orthorhombic La3BiO4I4 [Pmm2] / DFT-r2SCAN / unit cell volume (12 atoms): 325.8 Å³